Computed values

HSE06 run on Lu6Ge4O17 [P2/c, #13] finished: electronic permittivity = 3.27, refractive index = 1.81, birefringence = 0.013, reflectance below the gap = 0.083, electronic polarisability = 37.6 Å³ per formula unit
r2SCAN+rVV10 shifted to the HSE06 gap run on NaPSe4 [Ama2, #40] finished: electronic permittivity = 22.6, birefringence at long wavelengths = 4.988, birefringence at 589 nm = 2.291, onset of direct absorption at 1 per μm = 0.86 eV, theoretical onset above band gap = 0.06 eV
r²SCAN run on Sr6Bi2O11 [P1, #1] finished: electronic permittivity = 3.85, ionic permittivity = 9.06, refractive index = 1.96, birefringence = 0.044, reflectance below the gap = 0.105, electronic polarisability = 36.0 Å³ per formula unit
r²SCAN run on SrCa3Si2 [Pmc2_1, #26] finished: electronic permittivity = 12.4, ionic permittivity = 13.0, refractive index = 3.52, birefringence = 0.089, reflectance below the gap = 0.310, electronic polarisability = 32.8 Å³ per formula unit
r²SCAN run on YSi3N5 [P2_12_12_1, #19] finished: electronic permittivity = 4.81, ionic permittivity = 10.0, refractive index = 2.19, birefringence = 0.010, reflectance below the gap = 0.140, electronic polarisability = 13.6 Å³ per formula unit